First-principles data

* Ca6In5Ga in Cmmm: DFT (r2SCAN) width of the hyperbolic frequency range 0.00 eV, average interband ε₂ between 800 and 2500 nm 13
* La<sub>5</sub>Ni<sub>6</sub>Al<sub>11</sub> in Cmmm: DFT (r2SCAN) width of the hyperbolic frequency range 0.00 eV, average interband ε₂ between 800 and 2500 nm 42
* Na<sub>2</sub>Au<sub>2</sub>Zn in Immm: DFT (r2SCAN) width of the hyperbolic frequency range 0.65 eV, average interband ε₂ between 800 and 2500 nm 18
* NbPt<sub>4</sub>Zn<sub>3</sub> in P4/mmm: DFT (r2SCAN) width of the hyperbolic frequency range 0.00 eV, average interband ε₂ between 800 and 2500 nm 37
* La3Pd3Zn in Cmcm: DFT (r2SCAN) width of the hyperbolic frequency range 0.00 eV, average interband ε₂ between 800 and 2500 nm 43
* BaAgAu<sub>2</sub>Zn<sub>2</sub> in P-3m1: DFT (r2SCAN) width of the hyperbolic frequency range 0.00 eV, average interband ε₂ between 800 and 2500 nm 33
* tricopper arsenide in Pmmn: DFT (r2SCAN) width of the hyperbolic frequency range 0.00 eV, average interband ε₂ between 800 and 2500 nm 41
* Ba2La3Se6 in C2/m: r2SCAN+rVV10 width of the hyperbolic frequency range 0.00 eV, average interband ε₂ between 800 and 2500 nm 0.33
* Ba2Rh4InSn3 in P-4m2: DFT (r2SCAN) width of the hyperbolic frequency range 0.00 eV, average interband ε₂ between 800 and 2500 nm 38
* CrNi<sub>6</sub>Al in P4/mmm: DFT (r2SCAN) width of the hyperbolic frequency range 0.00 eV, average interband ε₂ between 800 and 2500 nm 53
* Ni9ZnSi2 in P4/mmm: DFT (r2SCAN) width of the hyperbolic frequency range 0.00 eV, average interband ε₂ between 800 and 2500 nm 61
* AgIn<sub>2</sub> in Cmmm: DFT (r2SCAN) width of the hyperbolic frequency range 0.00 eV, average interband ε₂ between 800 and 2500 nm 47